Simulation summary

MnCa2P2 (Ibam) was studied in PBE, where its volumetric mass density equals 3.01 g/cm³, its energy above the convex hull of competing phases equals -1 meV per atom and its E_coh equals 3.90 eV per atom.
hexagonal VBaSe3 was studied in PBE, where its volumetric mass density equals 5.55 g/cm³, its energy above the convex hull of competing phases equals 45 meV per atom, its E_coh equals 4.24 eV per atom and its DOS(E_F) equals 0.76 per eV per atom.
Within r²SCAN+rVV10, RuTlF6 (R-3) is found to have a volumetric mass density of 5.91 g/cm³, an energy above the convex hull of competing phases of -71 meV per atom and an E_coh of 3.89 eV per atom.
Within r2SCAN, MnBO3 (C2/c) is found to have a volumetric mass density of 4.17 g/cm³ and an E_coh of 5.91 eV per atom.
Within PBEsol, PtTa (P4/mmm) is found to have a volumetric mass density of 19.66 g/cm³ and a DOS(E_F) of 0.55 per eV per atom.
Within r2SCAN, VLaO2N (C2) is found to have a volumetric mass density of 6.67 g/cm³, an energy above the convex hull of competing phases of 9 meV per atom and an E_coh of 6.50 eV per atom.
ZrAsTe (P4/nmm) was studied in r²SCAN+rVV10, where its volumetric mass density equals 7.30 g/cm³, its energy above the convex hull of competing phases equals 52 meV per atom, its E_coh equals 4.83 eV per atom and its DOS(E_F) equals 0.33 per eV per atom.
TaMn4S8 (R3m) was studied in r2SCAN, where its volumetric mass density equals 4.24 g/cm³, its energy above the convex hull of competing phases equals 40 meV per atom, its E_coh equals 4.37 eV per atom and its DOS(E_F) equals 0.33 per eV per atom.
TaCuSr2O6 (I4/m) was studied in r2SCAN, where its volumetric mass density equals 7.03 g/cm³, its energy above the convex hull of competing phases equals 26 meV per atom and its E_coh equals 5.89 eV per atom.
Within r2SCAN, SnMnNa2 (P6/mmm) is found to have a volumetric mass density of 2.55 g/cm³, an energy above the convex hull of competing phases of 320 meV per atom and an E_coh of 2.03 eV per atom.
Within r2SCAN, GdOF (I4/m) is found to have a volumetric mass density of 5.09 g/cm³, an energy above the convex hull of competing phases of 199 meV per atom and an E_coh of 6.49 eV per atom. Experiment gives GdOF (phase not stated) a density of 7.67 g/cm³.
Within r2SCAN, AgYTe2 (P-421m) is found to have a volumetric mass density of 6.27 g/cm³, an energy above the convex hull of competing phases of 1 meV per atom and an E_coh of 3.98 eV per atom. In the lab, AgYTe2 (P-421m) shows a density of 6.45 g/cm³ (tetragonal, AgGdTe2 type, X-ray).